Calculated properties

With HSE12s, we obtain for Pt2CuB (Imma, #74) a unit cell volume (16 atoms) of 205.1 Å³ and a volume per atom of 12.82 Å³.
With HSEsol, we obtain for SrCuP (P63/mmc) a unit cell volume (Z = 2) of 121.3 Å³.
With SevenNet-0 (machine-learned potential), we obtain for FePtPd3Ni3 (P-4m2, #115) a volume of the unit cell (8 atoms) of 107.5 Å³.
With r²SCAN+rVV10, we obtain for La2TiWS6 (P-1, #2) a unit cell volume (40 atoms) of 835.6 Å³.
With r2SCAN, we obtain for Pd2Al (Pnma, #62) a conventional cell volume of 172.1 Å³ and a number of formula units Z of 4.
Calculations on Cs2SnPbI6 (P4/m, #83) with PBEsol yield a cell volume of 463.4 Å³ and a number of atoms in the cell of 10.
With PBE, we obtain for Ba(IO3)2 (barium iodate) (C2/c, #15) a unit cell volume (36 atoms) of 711.0 Å³ and a volume per atom of 19.75 Å³.
With optB88-vdW, we obtain for 4H-ZnS (P63mc) a volume of the unit cell (Z = 4) of 160.6 Å³ and a volume per atom of 20.07 Å³.
Calculations on 7M-calcium pyrotantalate with r²SCANh yield a unit cell volume of 3949 Å³ and a number of formula units Z of 28.
With HSE06+D3, we obtain for LiMgVO4 (Cmcm, #63) a unit cell volume (28 atoms) of 289.8 Å³.
Calculations on BaGa2GeSe6 (P1) with r2SCAN yield a volume of the conventional unit cell (10 atoms) of 273.5 Å³.
With rev-vdW-DF2, we obtain for GeGa2Te4 (R-3m, #166) a volume of the unit cell (hexagonal axes) of 568.0 Å³ and a number of formula units Z of 3.
With HSE06, we obtain for CoPdSi (P4/nmm) a conventional cell volume (Z = 2) of 74.24 Å³.
With r²SCAN+D4, we obtain for MgCd3S2Se2 (Fmm2) a cell volume of 834.2 Å³ and a number of atoms in the cell of 32.
Calculations on C6H6N2O2Te (P-1) with r²SCAN+rVV10 yield a unit-cell volume of 383.1 Å³ and a number of formula units Z of 2.
With PET-OMat-S (machine-learned potential), we obtain for Ti2Fe4SnC (P4/mmm, #123) a cell volume V of 95.11 Å³ and a number of formula units Z of 1.
With r²SCAN+rVV10, we obtain for FeSi3P5 (P1, #1) a volume of the conventional unit cell (Z = 1) of 141.8 Å³ and a volume per atom of 15.75 Å³.
Calculations on t-zirconium dioxide with SevenNet-l3i5 (machine-learned potential) yield a unit-cell volume (Z = 2) of 70.48 Å³.
Calculations on CuInW2O8 (C2/c, #15) with r2SCAN yield a unit-cell volume (Z = 4) of 555.4 Å³.
Calculations on Ni6Sb2O11 (P-1) with r²SCAN+U yield a conventional cell volume (Z = 1) of 206.7 Å³.
Calculations on LaYO4 (Cm, #8) with HSE06 yield a volume of the unit cell (12 atoms) of 168.6 Å³.
With r2SCAN, we obtain for SrPd2Ge2 (I4/mmm) a unit cell volume (10 atoms) of 199.4 Å³.
Calculations on BeZnSn2As4 (I-4, #82) with PBEsol yield a unit cell volume of 374.4 Å³ and a number of atoms in the cell of 16.
With r²SCAN+rVV10, we obtain for C8H10Cl6Mo2O5S (P-1, #2) a cell volume of 867.8 Å³ and a number of atoms in the cell of 64.
Calculations on GeBi2STe3 (R3m) with rev-vdW-DF2 yield a unit cell volume (hexagonal axes, 21 atoms) of 636.6 Å³.
Calculations on CaGa2SiN4 (I-42m) with PET-MAD-S 1.6 (machine-learned potential) yield a cell volume (Z = 2) of 187.9 Å³ and a volume per atom of 11.74 Å³.
With PBEsol, we obtain for Nb5Sn3C (P63/mcm) a cell volume V (18 atoms) of 309.9 Å³.
With SevenNet-l3i5 (machine-learned potential), we obtain for NbZrTi2O8 (P422, #89) a conventional cell volume of 127.4 Å³, a number of formula units Z of 1 and a volume per atom of 10.62 Å³.
Calculations on Fe3Co5 (Amm2, #38) with EAM (force field) yield a volume of the unit cell (16 atoms) of 179.5 Å³.
With optB88-vdW, we obtain for VTa2 (P-3m1, #164) a conventional cell volume (Z = 1) of 50.13 Å³.
With PBE, we obtain for Yb2NiSi (R3m, #160) a unit-cell volume (hexagonal axes) of 296.3 Å³ and a number of atoms in the cell of 12.
With rVV10, we obtain for VNbO5 (P4/nmm, #129) a volume of the conventional unit cell (Z = 2) of 189.2 Å³ and a volume per atom of 13.52 Å³.